{"compound": "MnMoF6 (manganese molybdenum fluoride)", "space_group": "R-3", "method": "r²SCAN", "unit cell volume (hexagonal axes, 24 atoms) [Å³]": 330.1, "volume per atom [Å³]": 13.75}
{"compound": "Zn5Al18O32 (zinc aluminum oxide)", "space_group": "P-42m", "method": "HSE06", "unit cell volume (Z = 1) [Å³]": 520.3, "volume per atom [Å³]": 9.460}
{"compound": "ordered Cd0.4Hg0.6Te", "space_group": "R3m", "method": "PBE0+SOC", "unit cell volume (hexagonal axes, 30 atoms) [Å³]": 1051, "volume per atom [Å³]": 35.02}
{"compound": "Cs2SrTa2O7 (cesium strontium tantalum oxide)", "space_group": "Cmmm", "method": "r2SCAN+rVV10", "unit cell volume (24 atoms) [Å³]": 400.8}
{"compound": "CaMgFeTe3 (calcium magnesium iron telluride)", "space_group": "Cc", "method": "r²SCAN", "unit cell volume [Å³]": 838.1, "number of formula units Z": 4, "volume per atom [Å³]": 34.92}
{"compound": "Lu2Ni2O7 (lutetium nickel oxide)", "space_group": "Fd-3m", "method": "r2SCAN+U", "unit cell volume (Z = 8) [Å³]": 910.8}
{"compound": "Nb2Ru", "space_group": "Fmmm", "method": "GGA-PBEsol", "remark": "doubtful: it relaxed to a cell whose proportions differ from the given one's by over 8%", "unit cell volume (12 atoms) [Å³]": 194.2}
{"compound": "rock-salt YN", "space_group": "Fm-3m", "method": "PET-OMAD-S (machine-learned potential)", "unit cell volume (8 atoms) [Å³]": 114.4}
{"compound": "Ca2Ti3PbO10 (calcium titanium lead oxide)", "space_group": "P-1", "method": "MACE-MPA-0+D3(BJ) (machine-learned potential)", "unit cell volume (Z = 1) [Å³]": 211.4}
{"compound": "H4In4KRb3Sb4", "space_group": "R3m", "method": "PET-OMat-S (machine-learned potential)", "unit cell volume (hexagonal axes) [Å³]": 1504, "number of formula units Z": 3, "volume per atom [Å³]": 31.33}
{"compound": "intermetallic Na2MgIn4", "space_group": "R-3m", "method": "r²SCAN", "unit cell volume (hexagonal axes, 21 atoms) [Å³]": 540.1, "volume per atom [Å³]": 25.72}
{"compound": "C2SiZr", "space_group": "P6_3mc", "method": "PET-OMat-S (machine-learned potential)", "unit cell volume [Å³]": 108.8, "number of atoms in the cell": 8}
{"compound": "intermetallic Mn3Pt", "space_group": "Pm-3n", "method": "r²SCAN", "remark": "not the ground state", "unit cell volume (8 atoms) [Å³]": 121.5}
{"compound": "intermetallic CaPt2ZnGa", "space_group": "P4/nmm", "method": "PET-OMat-S (machine-learned potential)", "unit cell volume [Å³]": 189.7, "number of formula units Z": 2, "volume per atom [Å³]": 18.97}
{"compound": "intermetallic ScTaCo2", "space_group": "P4/mmm", "method": "r²SCAN", "unit cell volume (Z = 1) [Å³]": 60.28, "volume per atom [Å³]": 15.07}
{"compound": "K2CrCl4", "space_group": "P4/mmm", "method": "r2SCAN+U+rVV10", "unit cell volume (Z = 1) [Å³]": 202.0}
{"compound": "tiemannite (mercury selenide)", "method": "revPBE+D3", "unit cell volume [Å³]": 225.5, "number of formula units Z": 4}
{"compound": "aluminum titanate", "space_group": "C2/m", "method": "r²SCAN", "unit cell volume [Å³]": 164.0, "number of atoms in the cell": 16}
{"compound": "NbSn2S6 (niobium tin sulfide)", "space_group": "P-3m1", "method": "PBE+D3(BJ)", "unit cell volume (Z = 1) [Å³]": 189.0}
{"compound": "Cs2YScO4 (cesium yttrium scandium oxide)", "space_group": "P-3m1", "method": "HSE06", "unit cell volume (8 atoms) [Å³]": 138.0}
{"compound": "MnFe3Pt4", "space_group": "I4/mmm", "method": "GGA-PBE", "remark": "not the ground state", "unit cell volume (Z = 2) [Å³]": 226.7}
{"compound": "As2BaMnOTi", "space_group": "Pmmm", "method": "HSE06", "remark": "doubtful", "unit cell volume (Z = 1) [Å³]": 119.3}
{"compound": "LaMn6P8Rh6Sc", "space_group": "P-6m2", "method": "PET-OMat-S (machine-learned potential)", "unit cell volume [Å³]": 302.3, "number of formula units Z": 1, "volume per atom [Å³]": 13.74}
{"compound": "intermetallic Ca7Mg", "space_group": "I4/mmm", "method": "r²SCAN", "unit cell volume [Å³]": 638.1, "number of formula units Z": 2}